crystal	symmetry	method	specific heat at 300 K [J/(g K)]
wurtzite InN	P63mc	r2SCAN	0.304
cubic La3 O6 Y1	Ia$\bar{3}$, no. 206	r2SCAN	0.359
rhombohedral Al2 Mg1 Se4	R$\bar{3}$m, no. 166	r2SCAN+rVV10	0.404